Computed values

| compound | space group | functional | result |
|---|---|---|---|
| MgHfAg$_{2}$ | Fm-3m | PET-OMAD-S (machine-learned potential) | unit cell volume (16 atoms) 291.0 Å³ |
| PdNiF$_{6}$ | R-3 | WC | conventional cell volume (hexagonal axes, Z = 3) 276.0 Å³ |
| Zr$_{3}$TiNi$_{4}$Ge$_{4}$ | P-43m | PBEsol | unit cell volume (12 atoms) 192.0 Å³; volume per atom 16.00 Å³ |
| rock-salt RbBr | Fm-3m | PET-OMat-S (machine-learned potential) | unit-cell volume 346.2 Å³; number of atoms in the cell 8; volume per atom 43.27 Å³ |
| Ca$_{6}$HfSe$_{7}$S | I4mm | PBEsol | conventional cell volume (30 atoms) 777.8 Å³ |
| La$_{2}$GaSi$_{3}$ | Pmm2 | r2SCAN | unit cell volume 132.7 Å³; number of formula units Z 1; volume per atom 22.11 Å³ |
| In | I-43d | PBEsol | unit cell volume 307.9 Å³; number of atoms in the cell 12 |
| CaPt$_{2}$BiSb | P2$_{1}$/m | r2SCAN | unit cell volume 238.3 Å³; number of atoms in the cell 10 |